InAl5As3Sb3 (P3m1)
functional: r2SCAN meta-GGA
unit-cell volume: 324.9 Å³
number of formula units Z: 1